DFT results

We ran HSE06 on AlSi4C4N (space group R3m) and found that its computed least direct gap is 4.76 eV. When n-type carriers in In2Se5 (space group Cc, no. 9) is calculated with r2SCAN+SOC, the highest power factor over relaxation time (300 K) is 4.6 ×10¹⁰ W/(m K² s), the highest power factor over relaxation time (600 K) is 12 ×10¹⁰ W/(m K² s) and the highest power factor over relaxation time (900 K) is 20 ×10¹⁰ W/(m K² s). We ran r2SCAN on Ca2Pd2Zn (space group Immm, no. 71) and found that its volume is 21.2 Å³/atom. We ran r2SCAN+rVV10 with HSE06 band edges on V_Te in AgMg2GaTe4 (space group I-42m, no. 121) (at the allowed chemical potentials that minimize its formation energy) and found that its formation energy with Fermi level in mid gap is 2.57 eV.